HSE06 hybrid DFT gives TiRu2Al3 (P4/mmm) a volume of the conventional unit cell of 84.95 Å³ and a number of atoms in the cell of 6.
DFT (PBEsol) predicts that Li2Ni3Si (R-3m) has a cell volume (hexagonal axes, 18 atoms) of 216.0 Å³.
r2SCAN meta-GGA predicts that Pt2Si3 (Pnma, orthorhombic) has a cell volume (Z = 4) of 319.6 Å³.
rVV10 predicts that In2Ga2S3Se (Cm) has a unit-cell volume of 411.8 Å³ and a number of formula units Z of 2.
DFT (PBEsol) gives GeO4Ti (Pmc21, orthorhombic) (remark: doubtful: two programs disagree under PBEsol) a cell volume (Z = 2) of 161.0 Å³.
SevenNet-0 (machine-learned potential) predicts that LuP2Ta (P63/mmc, hexagonal) has a volume of the unit cell (8 atoms) of 138.6 Å³.
HSE06 hybrid DFT gives Ba2P (Fm-3m, cubic) a unit cell volume of 449.3 Å³, a number of atoms in the cell of 12 and a volume per atom of 37.44 Å³.
DFT (PBEsol) predicts that MgZnSe2 (R3m) has a volume of the conventional unit cell (hexagonal axes) of 290.5 Å³, a number of formula units Z of 3 and a volume per atom of 24.20 Å³.